PBEsol+SOC predicts that vanadium substituting for Ta (13-fold site) in a sheet of Ta2S (25% V doping) (remark: doubtful: the moment doesn't fit the electron count, so bands are partly filled on this k-mesh) has a total spin magnetic moment of the cell of 0.779 μB, a largest local spin magnetic moment μ_spin of 0.678 μB and a maximum absolute m_orb over all atomic sites of 0.012 μB.
DFT-LDA gives Ag substituting for In in wurtzite indium nitride (1 in every 18 substituted) a total spin magnetic moment of the cell of 2 μB and a largest local spin magnetic moment μ_spin of 0.381 μB.
r2SCAN+D4 gives a neutral Zn vacancy defect (site 1 of 2) in orthorhombic Cs2Zn3S4 (#72) (supercell of 36 atoms) a total spin magnetic moment of the cell of 2 μB and a largest local spin magnetic moment μ_spin of 0.294 μB.
r²SCAN gives a neutral Al vacancy (next to 4 As) in Al6PAs5 (C222) (48-atom cell) a total spin magnetic moment of the cell of 3 μB and a largest local spin magnetic moment μ_spin of 0.337 μB.
WC gives a neutral Na vacancy defect (site 2 of 4) in triclinic sodium orthotitanate (#2) (supercell of 36 atoms) a total spin magnetic moment of the cell of 1 μB and a largest local spin magnetic moment μ_spin of 0.302 μB.
r²SCAN gives a neutral N vacancy defect (site 1 of 6) in orthorhombic ordered Ga0.125Al0.875N (#38) (supercell of 48 atoms) a total spin magnetic moment of the cell of 1 μB and a largest local spin magnetic moment μ_spin of 0.091 μB.
PBEsol+D3 gives Si substituting for As in tetragonal K2CaMgAs2 (#115) (1 in every 8 substituted) a total spin magnetic moment of the cell of 1 μB and a largest local spin magnetic moment μ_spin of 0.517 μB.
HLE17 gives Te substituting for Cl (6-fold site) in tetragonal Cs2InCl5 (#123) (1 in every 20 substituted) a total spin magnetic moment of the cell of 1.011 μB and a largest local spin magnetic moment μ_spin of 0.502 μB.
rVV10 predicts that Cl substituting for O (3-fold site) in orthorhombic CuGeO3 (Pmma) (1 in 24) (remark: not the ground state) has a total spin magnetic moment of the cell of 7 μB and a largest local spin magnetic moment μ_spin of 0.624 μB.